Simulation summary

Formula  Space group  Method  Remark  Result
Ba2PtAu3Sb4  P-4m2  r2SCAN+rVV10  -  crystal density 9.96 g/cm^3
Ga12PdLa4  Im-3m, No. 229  r2SCAN  -  crystal density 7.06 g/cm^3; decomposition energy (negative if stable) 94 meV per atom; cohesion energy 3.80 eV atom⁻¹; DOS(EF) 0.26 per eV per atom
SrMgCl4  I41/a  r2SCAN  -  crystal density 2.69 g/cm^3; decomposition energy (negative if stable) 26 meV per atom; cohesion energy 3.93 eV atom⁻¹
Be6Si5O12  I-43m, No. 217  r2SCAN  -  crystal density 2.83 g/cm^3; decomposition energy (negative if stable) 50 meV per atom; cohesion energy 6.19 eV atom⁻¹
SnRb4CsP3  C2/m, No. 12  r2SCAN+rVV10  -  crystal density 3.82 g/cm^3; decomposition energy (negative if stable) 39 meV per atom; cohesion energy 2.48 eV atom⁻¹
Mg25Cs2Te26  P-4m2, No. 115  r2SCAN+rVV10  -  crystal density 3.87 g/cm^3; decomposition energy (negative if stable) 27 meV per atom; cohesion energy 3.15 eV atom⁻¹
Cs2MgCd2Te4  Ibam  r2SCAN+rVV10  -  crystal density 5.03 g/cm^3; decomposition energy (negative if stable) 1 meV per atom; cohesion energy 2.77 eV atom⁻¹
TaMoNi6  Pmm2  r2SCAN  -  crystal density 11.12 g/cm^3; decomposition energy (negative if stable) 0 meV per atom; cohesion energy 5.36 eV atom⁻¹; DOS(EF) 0.66 per eV per atom
melt-quenched amorphous Ge41As20Te39 (at.%)  -  r2SCAN+rVV10  a learned potential made the glass  volumetric mass density 5.33 g/cm^3
Hf4N2O5  I4cm, No. 108  HSE06  -  crystal density 10.64 g/cm^3; average nearest-neighbor distance ⟨dNN⟩ 2.139 Å; a 10.13 Å; unit cell dimension c 10.01 Å; average distance from the Hf site to its first coordination shell 2.179 Å
Sc5Ge2Se2  Cmce, No. 64  r2SCAN  -  crystal density 4.93 g/cm^3; decomposition energy (negative if stable) 75 meV per atom; cohesion energy 4.94 eV atom⁻¹; DOS(EF) 0.59 per eV per atom
Nb36Ga17C18As  P-6m2  PBEsol  -  crystal density 7.85 g/cm^3; decomposition energy (negative if stable) 4 meV per atom; DOS(EF) 0.40 per eV per atom
amorphous Si80Y20 oxide  -  a learned potential  -  density (d) 2.752 g/cm^3; number density 68.018 atoms/nm³; cation coordination number (average) 4.417
AgCu4Zr  F-43m, No. 216  r2SCAN  -  crystal density 9.03 g/cm^3; decomposition energy (negative if stable) -23 meV per atom; cohesion energy 4.18 eV atom⁻¹; DOS(EF) 0.61 per eV per atom
Nb2Au  Cmme  r2SCAN  -  crystal density 11.91 g/cm^3; cohesion energy 5.50 eV atom⁻¹; DOS(EF) 0.869 per eV per atom
Y2Si3  Imm2  r2SCAN  -  crystal density 4.11 g/cm^3; cohesion energy 5.12 eV atom⁻¹; DOS(EF) 0.413 per eV per atom